DFT results

Formula	Space group	Method	Remark	Magnetic moment per formula unit [μB]
Hf4ReRh2Ir	#123	DFT (r2SCAN)	-	0.00
Ni8CO	#123	DFT-PBEsol	another spin order may be lower	2.32